DFT results

Formula, Space group, Method, Magnetization M [Bohr magnetons per atom]
monoclinic Gd6ReC3, C2/m, r²SCAN, 4.29
orthorhombic LiPdCu4, Cmmm, r²SCAN, 0.00